Simulation summary

intermetallic RhIn2 (P4/mmm, #123) by PET-OMat-S (machine-learned potential) → cell volume V (Z = 1) 65.31 Å³
AgGaP2Se5S (P1) by rVV10 → cell volume (10 atoms) 241.2 Å³
Mg2In12Sn10PTe23 (Imm2, #44) by r2SCAN → volume of the conventional unit cell 2924 Å³, number of atoms in the cell 96
CuV3Se6 (copper vanadium selenide) (P-1, #2) by r2SCAN → cell volume V (Z = 2) 412.4 Å³
intermetallic Ir4Zn5 (I4/mmm, #139) by PBEsol → unit cell volume (18 atoms) 248.9 Å³
cubic zinc telluride by LDA → unit cell volume (Z = 4) 213.6 Å³, volume per atom 26.71 Å³
PdFeCoNi (Pmmm) by EAM (force field) → volume of the unit cell 49.25 Å³, number of formula units Z 1
Mg5Se2Te3 (I-4m2, #119) by RPBE → unit cell volume 657.4 Å³, number of formula units Z 2, volume per atom 32.87 Å³